DFT results

AlIn3O6 in R-3, Zn replacing Al (ZnAl) (site 1 of 2), site fraction 1/4 / DFT-PBEsol / M_tot per cell: 1 Bohr magnetons / maximum local spin moment: 0.136 Bohr magnetons
Zn4Mg3S2Se5 in R3m, neutral Mg monovacancy (VMg) (next to 1 S and 3 Se), supercell of 42 atoms / DFT (LDA) / M_tot per cell: 0.000 Bohr magnetons / maximum local spin moment: 0.000 Bohr magnetons
Bi2S2Se in Immm, As replacing Se (AsSe), doped with 20% arsenic / DFT-r2SCAN / M_tot per cell: 0.998 Bohr magnetons / maximum local spin moment: 0.387 Bohr magnetons
copper zinc tin sulphide (Cu2ZnSnS4) in I-4, Se replacing Cu (SeCu) (site 1 of 2), site fraction 1/8 / r2SCAN+D3(BJ) (remark: doubtful: the moment doesn't fit the electron count, so bands are partly filled on this k-mesh) / M_tot per cell: 0.866 Bohr magnetons / maximum local spin moment: 0.229 Bohr magnetons
FeAsO4 in P-1, neutral O vacancy (site 2 of 4), 36-atom cell / DFT-r2SCAN / M_tot per cell: 0.000 Bohr magnetons / maximum local spin moment: 3.954 Bohr magnetons
MnSr3N3 in Cmcm, Pt replacing Mn (PtMn), site fraction 1/4 / AM05 / M_tot per cell: 1 Bohr magnetons / maximum local spin moment: 1.193 Bohr magnetons